Computed values

Ca3Ni2O7 (space group Cmc21) by r2SCAN+U => constant-volume heat capacity at 50 K 25 J/(mol K), constant-volume heat capacity at 100 K 92 J/(mol K), constant-volume heat capacity at 200 K 192 J/(mol K), constant-volume heat capacity at 298 K 240 J/(mol K), constant-volume heat capacity at 600 K 282 J/(mol K), constant-volume heat capacity at 1000 K 293 J/(mol K)
Rb5(HF2)F4·2H2O (space group Pccn, #56) by r2SCAN => constant-volume heat capacity at 50 K 139 J/(mol K), constant-volume heat capacity at 100 K 232 J/(mol K), constant-volume heat capacity at 200 K 292 J/(mol K), constant-volume heat capacity at 298 K 320 J/(mol K), constant-volume heat capacity at 600 K 371 J/(mol K), constant-volume heat capacity at 1000 K 401 J/(mol K)
K2PtSe2 (space group Immm) by r2SCAN+rVV10 => constant-volume heat capacity at 50 K 51.0 J/(mol K), constant-volume heat capacity at 100 K 92.5 J/(mol K), constant-volume heat capacity at 200 K 115.0 J/(mol K), constant-volume heat capacity at 298 K 120.0 J/(mol K), constant-volume heat capacity at 600 K 123.5 J/(mol K), constant-volume heat capacity at 1000 K 124.5 J/(mol K)
CuHg2BSe4 (space group I-4, #82) by r2SCAN => constant-volume heat capacity at 50 K 80.0 J/(mol K), constant-volume heat capacity at 100 K 132.0 J/(mol K), constant-volume heat capacity at 200 K 169.6 J/(mol K), constant-volume heat capacity at 298 K 183.2 J/(mol K), constant-volume heat capacity at 600 K 195.2 J/(mol K), constant-volume heat capacity at 1000 K 197.6 J/(mol K)
SrSiN2 (space group P2_1/c, #14) by r2SCAN => constant-volume heat capacity at 50 K 13.2 J/(mol K), constant-volume heat capacity at 100 K 30.0 J/(mol K), constant-volume heat capacity at 200 K 53.2 J/(mol K), constant-volume heat capacity at 298 K 68.0 J/(mol K), constant-volume heat capacity at 600 K 88.4 J/(mol K), constant-volume heat capacity at 1000 K 95.2 J/(mol K)
CaSb2F12 (space group P-1, #2) by r2SCAN+rVV10 => constant-volume heat capacity at 50 K 81 J/(mol K), constant-volume heat capacity at 100 K 159 J/(mol K), constant-volume heat capacity at 200 K 253 J/(mol K), constant-volume heat capacity at 298 K 302 J/(mol K), constant-volume heat capacity at 600 K 351 J/(mol K), constant-volume heat capacity at 1000 K 366 J/(mol K)
Ba2(O2)F2 (space group C2/m, #12) by r2SCAN => constant-volume heat capacity at 50 K 39.6 J/(mol K), constant-volume heat capacity at 100 K 86.4 J/(mol K), constant-volume heat capacity at 200 K 122.4 J/(mol K), constant-volume heat capacity at 298 K 134.4 J/(mol K), constant-volume heat capacity at 600 K 144.6 J/(mol K), constant-volume heat capacity at 1000 K 147.6 J/(mol K)
Bi2Ta3S6 (space group P6_3/mcm, #193) by r2SCAN => constant-volume heat capacity at 50 K 75 J/(mol K), constant-volume heat capacity at 100 K 138 J/(mol K), constant-volume heat capacity at 200 K 216 J/(mol K), constant-volume heat capacity at 298 K 244 J/(mol K), constant-volume heat capacity at 600 K 266 J/(mol K), constant-volume heat capacity at 1000 K 272 J/(mol K)
Ba2(BO3)Br (space group P-3m1, #164) by r2SCAN => constant-volume heat capacity at 50 K 49.0 J/(mol K), constant-volume heat capacity at 100 K 88.9 J/(mol K), constant-volume heat capacity at 200 K 119.0 J/(mol K), constant-volume heat capacity at 298 K 135.1 J/(mol K), constant-volume heat capacity at 600 K 158.2 J/(mol K), constant-volume heat capacity at 1000 K 167.3 J/(mol K)
MnCr2S4 (space group C2/m) by r2SCAN => constant-volume heat capacity at 50 K 24.5 J/(mol K), constant-volume heat capacity at 100 K 77.7 J/(mol K), constant-volume heat capacity at 200 K 135.8 J/(mol K), constant-volume heat capacity at 298 K 155.4 J/(mol K), constant-volume heat capacity at 600 K 169.4 J/(mol K), constant-volume heat capacity at 1000 K 172.9 J/(mol K)
Ag2Pt3O8 (space group C2/m, #12) by r2SCAN => constant-volume heat capacity at 50 K 57 J/(mol K), constant-volume heat capacity at 100 K 110 J/(mol K), constant-volume heat capacity at 200 K 196 J/(mol K), constant-volume heat capacity at 298 K 248 J/(mol K), constant-volume heat capacity at 600 K 302 J/(mol K), constant-volume heat capacity at 1000 K 316 J/(mol K)
C3H4N4 (space group P-1, #2) by r2SCAN+rVV10 => constant-volume heat capacity at 50 K 25 J/(mol K), constant-volume heat capacity at 100 K 46 J/(mol K), constant-volume heat capacity at 200 K 73 J/(mol K), constant-volume heat capacity at 298 K 102 J/(mol K), constant-volume heat capacity at 600 K 172 J/(mol K), constant-volume heat capacity at 1000 K 216 J/(mol K)
Ag(NO3)2 (space group P2_1/c, #14) by r2SCAN+rVV10 => constant-volume heat capacity at 50 K 40.5 J/(mol K), constant-volume heat capacity at 100 K 81.0 J/(mol K), constant-volume heat capacity at 200 K 117.0 J/(mol K), constant-volume heat capacity at 298 K 140.4 J/(mol K), constant-volume heat capacity at 600 K 185.4 J/(mol K), constant-volume heat capacity at 1000 K 207.0 J/(mol K)
GeSeS (space group P2_1/c, #14) by r2SCAN+rVV10 => constant-volume heat capacity at 50 K 23.1 J/(mol K), constant-volume heat capacity at 100 K 42.3 J/(mol K), constant-volume heat capacity at 200 K 61.2 J/(mol K), constant-volume heat capacity at 298 K 67.8 J/(mol K), constant-volume heat capacity at 600 K 72.9 J/(mol K), constant-volume heat capacity at 1000 K 74.1 J/(mol K)
Sr2GeSe4 (space group Ama2, #40) by r2SCAN+rVV10 => constant-volume heat capacity at 50 K 74.2 J/(mol K), constant-volume heat capacity at 100 K 126.7 J/(mol K), constant-volume heat capacity at 200 K 158.9 J/(mol K), constant-volume heat capacity at 298 K 167.3 J/(mol K), constant-volume heat capacity at 600 K 172.9 J/(mol K), constant-volume heat capacity at 1000 K 173.6 J/(mol K)
LiInMo3O8 (space group P3m1, #156) by r2SCAN+U => constant-volume heat capacity at 50 K 20 J/(mol K), constant-volume heat capacity at 100 K 70 J/(mol K), constant-volume heat capacity at 200 K 172 J/(mol K), constant-volume heat capacity at 298 K 231 J/(mol K), constant-volume heat capacity at 600 K 295 J/(mol K), constant-volume heat capacity at 1000 K 313 J/(mol K)
ZrSi64 (space group P-43m, #215) by r2SCAN => constant-volume heat capacity at 50 K 150 J/(mol K), constant-volume heat capacity at 100 K 500 J/(mol K), constant-volume heat capacity at 200 K 1040 J/(mol K), constant-volume heat capacity at 298 K 1300 J/(mol K), constant-volume heat capacity at 600 K 1528 J/(mol K), constant-volume heat capacity at 1000 K 1586 J/(mol K)
CuMg2V2O8 (space group P2_1/c, #14) by r2SCAN => constant-volume heat capacity at 50 K 23 J/(mol K), constant-volume heat capacity at 100 K 84 J/(mol K), constant-volume heat capacity at 200 K 183 J/(mol K), constant-volume heat capacity at 298 K 235 J/(mol K), constant-volume heat capacity at 600 K 294 J/(mol K), constant-volume heat capacity at 1000 K 312 J/(mol K)
MgHgCd2Se4 (space group I-42m, #121) by r2SCAN+rVV10 => constant-volume heat capacity at 50 K 85.6 J/(mol K), constant-volume heat capacity at 100 K 142.4 J/(mol K), constant-volume heat capacity at 200 K 180.8 J/(mol K), constant-volume heat capacity at 298 K 190.4 J/(mol K), constant-volume heat capacity at 600 K 196.8 J/(mol K), constant-volume heat capacity at 1000 K 198.4 J/(mol K)
Pt2S3 (space group R-3m) by r2SCAN+rVV10 => constant-volume heat capacity at 50 K 23.0 J/(mol K), constant-volume heat capacity at 100 K 56.5 J/(mol K), constant-volume heat capacity at 200 K 96.5 J/(mol K), constant-volume heat capacity at 298 K 110.5 J/(mol K), constant-volume heat capacity at 600 K 121.0 J/(mol K), constant-volume heat capacity at 1000 K 123.5 J/(mol K)
CrB-type NiB by r2SCAN => constant-volume heat capacity at 50 K 3.6 J/(mol K), constant-volume heat capacity at 100 K 13.8 J/(mol K), constant-volume heat capacity at 200 K 28.6 J/(mol K), constant-volume heat capacity at 298 K 36.8 J/(mol K), constant-volume heat capacity at 600 K 45.8 J/(mol K), constant-volume heat capacity at 1000 K 48.4 J/(mol K) [measured: heat capacity = 34.63 J/(mol K) (298.15 K)]
LaHf2F11 (space group Ibam, #72) by r2SCAN => constant-volume heat capacity at 50 K 69 J/(mol K), constant-volume heat capacity at 100 K 157 J/(mol K), constant-volume heat capacity at 200 K 255 J/(mol K), constant-volume heat capacity at 298 K 297 J/(mol K), constant-volume heat capacity at 600 K 335 J/(mol K), constant-volume heat capacity at 1000 K 343 J/(mol K)
Hg3Se2Cl2 (space group I213) by r2SCAN+rVV10 => constant-volume heat capacity at 50 K 91.0 J/(mol K), constant-volume heat capacity at 100 K 137.9 J/(mol K), constant-volume heat capacity at 200 K 163.1 J/(mol K), constant-volume heat capacity at 298 K 169.4 J/(mol K), constant-volume heat capacity at 600 K 172.9 J/(mol K), constant-volume heat capacity at 1000 K 174.3 J/(mol K)
C2H5LiS (space group P2_1/c, #14) by r2SCAN+rVV10 => constant-volume heat capacity at 50 K 22.5 J/(mol K), constant-volume heat capacity at 100 K 47.7 J/(mol K), constant-volume heat capacity at 200 K 79.2 J/(mol K), constant-volume heat capacity at 298 K 101.7 J/(mol K), constant-volume heat capacity at 600 K 145.8 J/(mol K), constant-volume heat capacity at 1000 K 176.4 J/(mol K)
Zr3Pd4Bi4 (space group I-42m) by r2SCAN => constant-volume heat capacity at 50 K 109 J/(mol K), constant-volume heat capacity at 100 K 204 J/(mol K), constant-volume heat capacity at 200 K 253 J/(mol K), constant-volume heat capacity at 298 K 264 J/(mol K), constant-volume heat capacity at 600 K 272 J/(mol K), constant-volume heat capacity at 1000 K 274 J/(mol K)
Sc3AsTe3 (space group P21/m) by r2SCAN+rVV10 => constant-volume heat capacity at 50 K 60.2 J/(mol K), constant-volume heat capacity at 100 K 120.4 J/(mol K), constant-volume heat capacity at 200 K 157.5 J/(mol K), constant-volume heat capacity at 298 K 166.6 J/(mol K), constant-volume heat capacity at 600 K 172.2 J/(mol K), constant-volume heat capacity at 1000 K 173.6 J/(mol K)
SrBr2 (space group Pnma) by r2SCAN+rVV10 => constant-volume heat capacity at 50 K 39.9 J/(mol K), constant-volume heat capacity at 100 K 62.1 J/(mol K), constant-volume heat capacity at 200 K 71.4 J/(mol K), constant-volume heat capacity at 298 K 73.2 J/(mol K), constant-volume heat capacity at 600 K 74.4 J/(mol K), constant-volume heat capacity at 1000 K 74.7 J/(mol K) [measured: SrBr2 (P4/n): heat capacity = 75.3 J/(mol K) (298 K)]
beta-Ge3N4 (space group P63/m) by r2SCAN => constant-volume heat capacity at 50 K 11.2 J/(mol K), constant-volume heat capacity at 100 K 42.0 J/(mol K), constant-volume heat capacity at 200 K 86.1 J/(mol K), constant-volume heat capacity at 298 K 114.1 J/(mol K), constant-volume heat capacity at 600 K 152.6 J/(mol K), constant-volume heat capacity at 1000 K 165.9 J/(mol K)
BiRuSe (space group P21/c) by r2SCAN => constant-volume heat capacity at 50 K 21.3 J/(mol K), constant-volume heat capacity at 100 K 48.0 J/(mol K), constant-volume heat capacity at 200 K 66.0 J/(mol K), constant-volume heat capacity at 298 K 70.5 J/(mol K), constant-volume heat capacity at 600 K 73.8 J/(mol K), constant-volume heat capacity at 1000 K 74.4 J/(mol K)
Cr(SO4)F (space group C2/c, #15) by r2SCAN+U => constant-volume heat capacity at 50 K 14.7 J/(mol K), constant-volume heat capacity at 100 K 44.1 J/(mol K), constant-volume heat capacity at 200 K 87.5 J/(mol K), constant-volume heat capacity at 298 K 113.4 J/(mol K), constant-volume heat capacity at 600 K 150.5 J/(mol K), constant-volume heat capacity at 1000 K 164.5 J/(mol K)
C5H6O4 (space group P-1, #2) by r2SCAN+rVV10 => constant-volume heat capacity at 50 K 34 J/(mol K), constant-volume heat capacity at 100 K 70 J/(mol K), constant-volume heat capacity at 200 K 112 J/(mol K), constant-volume heat capacity at 298 K 147 J/(mol K), constant-volume heat capacity at 600 K 234 J/(mol K), constant-volume heat capacity at 1000 K 294 J/(mol K)
NiU2O6 (space group P321, #150) by r2SCAN+U => constant-volume heat capacity at 50 K 29.7 J/(mol K), constant-volume heat capacity at 100 K 81.0 J/(mol K), constant-volume heat capacity at 200 K 152.1 J/(mol K), constant-volume heat capacity at 298 K 183.6 J/(mol K), constant-volume heat capacity at 600 K 212.4 J/(mol K), constant-volume heat capacity at 1000 K 219.6 J/(mol K)